* BaSn4Bi in No. 71: r2SCAN interband ε2 (0.5 eV) 73, interband ε2 (0.75 eV) 56, interband ε2 (1 eV) 42, interband ε2 (1.25 eV) 32, interband ε2 (1.5 eV) 24, interband ε2 (2 eV) 18
* YNi4ZnGa2 in No. 166: r2SCAN interband ε2 (0.5 eV) 125, interband ε2 (0.75 eV) 50, interband ε2 (1 eV) 28, interband ε2 (1.25 eV) 27, interband ε2 (1.5 eV) 19, interband ε2 (2 eV) 14